{"compound": "Ca2TiRh4As3", "space_group": "P-4m2, tetragonal", "method": "r2SCAN meta-GGA", "calculated VBM–CBM gap [eV]": 0.00}
{"compound": "MgCd2MnTe4", "space_group": "Pmm2", "method": "HSE06 hybrid DFT", "calculated VBM–CBM gap [eV]": 2.36}
{"compound": "KNaTlCl3", "space_group": "P21/m, monoclinic", "method": "r²SCAN+rVV10", "calculated VBM–CBM gap [eV]": 4.22}
{"compound": "CrRh6Ir", "space_group": "P4/mmm, tetragonal", "method": "r2SCAN meta-GGA", "calculated VBM–CBM gap [eV]": 0.00}
{"compound": "Li3AcP2", "space_group": "P-3m1, trigonal", "method": "HSE06 hybrid DFT", "calculated VBM–CBM gap [eV]": 1.26}
{"compound": "LiTlHfCl6", "space_group": "P-31c, trigonal", "method": "HSE06 hybrid DFT", "calculated VBM–CBM gap [eV]": 4.32}
{"compound": "Ru2RhAl", "space_group": "P4/mmm, tetragonal", "method": "DFT (PBEsol)", "calculated VBM–CBM gap [eV]": 0.00}
{"compound": "Y2In4O9", "space_group": "P-3c1, trigonal", "method": "HSE06 hybrid DFT", "calculated VBM–CBM gap [eV]": 3.10}
{"compound": "GaAl2As3", "space_group": "P31m, trigonal", "system": "same cell size and shape as GaAl2P3", "method": "DD-r²SCANH", "calculated VBM–CBM gap [eV]": 2.25}
{"compound": "Na3Zn2Al3S8", "space_group": "P-4", "method": "DD-r²SCANH with spin-orbit coupling", "calculated VBM–CBM gap [eV]": 4.68}
{"compound": "KLiPO3F·H2O", "space_group": "P21/c, monoclinic", "method": "r2SCAN meta-GGA", "calculated VBM–CBM gap [eV]": 5.83}
{"compound": "ordered Sn0.5Si6.5Pb", "space_group": "P-42m, tetragonal", "system": "under biaxial strain of +2.4% in the (001) plane", "method": "vdW-DF-cx", "calculated VBM–CBM gap [eV]": 0.00}
{"compound": "BaSrHgSn", "space_group": "F-43m", "method": "HSE06 hybrid DFT", "calculated VBM–CBM gap [eV]": 0.39}
{"compound": "zinc-blende ZnTe", "system": "under biaxial strain of -0.5% in the (001) plane", "experimental value": "unstrained ZnTe (cubic, F-43m): band gap = 2.28 eV (300 K, direct)", "method": "LDA (VWN)", "calculated VBM–CBM gap [eV]": 1.00}
{"compound": "MgIr2Ge2", "space_group": "Pmmn, orthorhombic", "method": "HSE06 hybrid DFT", "calculated VBM–CBM gap [eV]": 0.00}
{"compound": "BaZnGe(11-20)", "space_group": "P63/mmc, hexagonal", "system": "slab thickness = 6.6 Å", "method": "r2SCAN meta-GGA", "calculated VBM–CBM gap [eV]": 0.00}
{"compound": "Fe7Ni2", "space_group": "P-31m, trigonal", "method": "PBEsol+SOC", "calculated VBM–CBM gap [eV]": 0.00}
{"compound": "C18H20O2", "space_group": "P-1", "method": "HSE06 hybrid DFT", "calculated VBM–CBM gap [eV]": 4.58}
{"compound": "GaPbIO6", "space_group": "P312, trigonal", "system": "under biaxial strain of -0.5% in the (0001) plane", "method": "GW (G0W0 from HSE06)", "calculated VBM–CBM gap [eV]": 4.53}
{"compound": "MgZn3Hg2S5Se", "space_group": "Cm, monoclinic", "method": "LAK", "calculated VBM–CBM gap [eV]": 1.39}
{"compound": "MgAu2Ga", "space_group": "P63/mmc", "system": "(10-10) surface, 7.6 Å film", "method": "DFT (PBEsol)", "calculated VBM–CBM gap [eV]": 0.00}
{"compound": "Mg6RhAg2", "space_group": "P-3m1", "method": "r2SCAN meta-GGA", "calculated VBM–CBM gap [eV]": 0.00}
{"compound": "GaGe", "space_group": "Cmc21, orthorhombic", "method": "r2SCAN meta-GGA", "calculated VBM–CBM gap [eV]": 0.00}
{"compound": "K4HfTe4", "space_group": "P42/nmc", "method": "HSE06 hybrid DFT", "calculated VBM–CBM gap [eV]": 3.19}
{"compound": "KAsTe2", "space_group": "R3m, rhombohedral", "method": "DD-r²SCANH", "calculated VBM–CBM gap [eV]": 1.12}
{"compound": "tellurium dioxide", "space_group": "C2/c, monoclinic", "experimental value": "TeO2 (amorphous): optical gap = 3.79 eV (bulk glass)", "method": "GW (G0W0 from r²SCAN)", "calculated VBM–CBM gap [eV]": 4.28}
{"compound": "GeSi2", "space_group": "P42/ncm", "method": "DD-r²SCANH with spin-orbit coupling", "calculated VBM–CBM gap [eV]": 1.25}
{"compound": "Ti2GeO6", "space_group": "I41/amd, tetragonal", "method": "HSE06 hybrid DFT", "calculated VBM–CBM gap [eV]": 3.87}
{"compound": "C10H19N2O4P", "space_group": "P21, monoclinic", "method": "HSE06 hybrid DFT", "calculated VBM–CBM gap [eV]": 6.39}
{"compound": "Na2CdCl4", "space_group": "Pbam, orthorhombic", "method": "HSE06 hybrid DFT", "calculated VBM–CBM gap [eV]": 5.12}
{"compound": "HfTaGaC", "space_group": "P-3m1, trigonal", "system": "under biaxial strain of +1% in the (11-20) plane", "method": "HSE06 hybrid DFT", "calculated VBM–CBM gap [eV]": 0.00}
{"compound": "barium aluminum niobate", "space_group": "Fm-3m, cubic", "system": "under an applied pressure of 3 GPa", "method": "DFT (PBEsol)", "calculated VBM–CBM gap [eV]": 3.12}